First-principles data

DFT (r2SCAN) run on IrRh₄Y₅(110) slab (No. 123), IrRh4Y5-terminated, with IrRh4Y5 beneath finished: surface formation energy = 1.43 J/m2
DFT (r2SCAN) run on dicalcium silicide (Ca₂Si) (No. 129), (101) facet (remark: perhaps lowered by a distortion) finished: surface formation energy = 0.71 J/m2
DFT (r2SCAN) run on Ge₂MoO₇(100) slab (No. 5) finished: surface formation energy = 0.43 J/m2
DFT (r2SCAN) run on CaGe4O9 (P321), (11-21) surface finished: surface formation energy = 0.75 J/m2
r²SCAN+D3(BJ)-ATM run on Ba2OHI (C2/m), (100) surface, 18.2 Å film finished: surface formation energy = 0.42 J/m2
r²SCAN+U run on HgNiF6 (R-3), (01-12) surface, no spin finished: surface formation energy = 0.30 J/m2
DFT (r2SCAN) run on Y₄C₅(110) slab (No. 55), C-terminated, with C and Y beneath finished: surface formation energy = 1.15 J/m2
DFT (r2SCAN) run on palladium(II) selenide (PdSe) (No. 84), (100) facet finished: surface formation energy = 0.80 J/m2
r²SCAN+rVV10 run on CdSrK₂Sb₂(010) slab (No. 26) finished: surface formation energy = 0.34 J/m2
DFT (r2SCAN) run on La2TiN3 (C2/c), (10-1) surface finished: surface formation energy = 1.03 J/m2
DFT (r2SCAN) run on NiMoP₈(0001) slab (No. 163), terminated by half a layer of Ni, with P beneath finished: surface formation energy = 1.04 J/m2
DFT (r2SCAN) run on thulium oxide (Tm₂O₃) (No. 206), (111) facet, terminated by 3 O, with 3 O and 3 O beneath finished: surface formation energy = 1.19 J/m2
WC run on Co₅Rh₄(100) slab (No. 139), 7.7 Å film (remark: doubtful: it includes the strain energy of another functional's geometry) finished: surface formation energy = 2.87 J/m2
r²SCAN+rVV10 run on Sn₅MnSe₆(131) slab (No. 12), Se-terminated, with MnSn₅Se₄ beneath finished: surface formation energy = 0.33 J/m2
DFT (r2SCAN) run on InCa₂AsN₄(120) slab (No. 31) (remark: perhaps lowered by a distortion) finished: surface formation energy = 0.98 J/m2
DFT (r2SCAN) run on Fe₂LaP₂(103) slab (No. 139), Fe-terminated, with P beneath finished: surface formation energy = 1.01 J/m2